Simulation summary

Hf₂₄ZnGe₁₅ (space group Imm2, #44) by r²SCAN -> volume of the conventional unit cell 1499 Å³, number of formula units Z 2
SrHfF₆ (space group Cmme, #67) by HSE -> volume of the conventional unit cell 442.2 Å³, number of formula units Z 4, volume per atom 13.82 Å³
Al₆B₂N₂AsP₅ (space group P1, #1) by GGA-PBEsol (remark: doubtful: it relaxed to a cell whose proportions differ from the given one's by over 8%) -> volume of the conventional unit cell (16 atoms) 252.0 Å³
Sr₂Pd₃Bi₂ (space group C2/m, #12) by r2SCAN+rVV10 -> volume of the conventional unit cell (Z = 2) 342.6 Å³
Sc₂PtO₂ (space group I4/mmm, #139) by WC -> volume of the conventional unit cell 139.7 Å³, number of formula units Z 2
C₁₈H₁₆N₂S₄ (space group P2₁/c, #14) by r2SCAN+rVV10 -> volume of the conventional unit cell (Z = 2) 815.2 Å³, volume per atom 10.19 Å³
Heusler MnCo₂Ga by GGA-PBE -> volume of the conventional unit cell (Z = 4) 186.8 Å³
Ba₄SrO₅ (space group I4/m, #87) by rigid-ion Morse (force field) -> volume of the conventional unit cell 400.8 Å³, number of atoms in the cell 20, volume per atom 20.04 Å³
Mg₂CoAl (space group P6₃/mmc, #194) by HISS -> volume of the conventional unit cell 129.9 Å³, number of formula units Z 2
MnP-type NiSi (space group Pnma, #62) by GGA-PBEsol -> volume of the conventional unit cell (Z = 4) 94.57 Å³
TiCuB (space group P3̄m1, #164) by GGA-PBEsol -> volume of the conventional unit cell 68.22 Å³, number of atoms in the cell 6, volume per atom 11.37 Å³
NbAu2 (space group I4/mmm) by OFR2 -> volume of the conventional unit cell (6 atoms) 102.5 Å³
VIn₃Ga (space group R3̄m, #166) by MACE-MPA-0 (machine-learned potential) -> volume of the conventional unit cell (hexagonal axes, 15 atoms) 351.9 Å³
InAlP2 (space group P3m1) by PET-OMAD-S (machine-learned potential) -> volume of the conventional unit cell 91.33 Å³, number of atoms in the cell 4, volume per atom 22.83 Å³
Sn₄SSeTe₂ (space group P2/m, #10) by rev-vdW-DF2 -> volume of the conventional unit cell (8 atoms) 241.4 Å³, volume per atom 30.17 Å³
BeZn₃S₄ (space group Amm2, #38) by SevenNet-0 (machine-learned potential) -> volume of the conventional unit cell 300.0 Å³, number of formula units Z 2
Sc₄PtGe₃ (space group Pmm2, #25) by r²SCAN -> volume of the conventional unit cell (Z = 1) 153.3 Å³
TiRu2Al5 (space group Pmmm) by HSE12s -> volume of the conventional unit cell (Z = 1) 112.6 Å³, volume per atom 14.08 Å³
YHg (space group Pm3̄m, #221) by SevenNet-0 (machine-learned potential) -> volume of the conventional unit cell (2 atoms) 52.10 Å³
CuTi₂O₂(PO₄)₂ (space group P2₁/c, #14) by r²SCAN -> volume of the conventional unit cell 352.2 Å³, number of formula units Z 2
Cd3Zn2Se4Te (space group Cm) by GGA-PBEsol -> volume of the conventional unit cell 535.1 Å³, number of atoms in the cell 20
HfMnCoSn (space group F4̄3m, #216) by HSE -> volume of the conventional unit cell 236.9 Å³, number of formula units Z 4, volume per atom 14.81 Å³
Ta2SnO6 (space group C2/c) by GGA-PBEsol -> volume of the conventional unit cell (Z = 4) 464.1 Å³
Cu₂CoI₄ (space group I4̄2m, #121) by HSE -> volume of the conventional unit cell 455.0 Å³, number of formula units Z 2, volume per atom 32.50 Å³
B2 AgLi by GGA-PBEsol -> volume of the conventional unit cell 30.42 Å³, number of atoms in the cell 2
GdNi₂Sn (space group P6₃/mmc, #194) by r²SCAN -> volume of the conventional unit cell 143.5 Å³, number of formula units Z 2
In2Ga2AlAs5 (space group Cm) by SevenNet-l3i5 (machine-learned potential) -> volume of the conventional unit cell 520.6 Å³, number of atoms in the cell 20
In24MoSi23O72 (space group C2) by r²SCAN -> volume of the conventional unit cell 3233 Å³, number of formula units Z 2
Sn₄S₃Se₃Te₂ (space group Pm, #6) by GGA-PBEsol -> volume of the conventional unit cell 315.1 Å³, number of formula units Z 1, volume per atom 26.26 Å³
SrCaO₂ (space group P3̄m1, #164) by HSE -> volume of the conventional unit cell 122.3 Å³, number of formula units Z 2
CoNi2Cu (space group P4/mmm) by optPBE-vdW -> volume of the conventional unit cell 44.93 Å³, number of formula units Z 1
Dy2GeSe (space group C2/c) by r²SCAN -> volume of the conventional unit cell 791.0 Å³, number of formula units Z 8